Computed values

r2SCAN meta-GGA run on ErLu2Fe9 in R-3m finished: ΔE_f = -0.05 eV per atom
r2SCAN meta-GGA run on Zr2Mn3Fe in C2 (remark: metallic, and in good metals electrons carry most of the heat) finished: bulk/shear modulus ratio = 1.42, longitudinal wave speed c_L = 4.95 km/s, transverse sound velocity = 2.98 km/s, average elastic wave velocity v_m = 3.30 km/s, T_D = 391 K, minimum lattice thermal conductivity κ_min = 0.96 W/(m K)